First-principles data

LaMgZn2Ge2 in P-3m1 by r²SCAN -> energy above hull 60 meV/atom, cohesive energy 3.20 eV/atom, states at Fermi level 0.29 per eV per atom, unenhanced Sommerfeld coefficient 4.14 mJ/(mol K²), density 6.12 g/cm³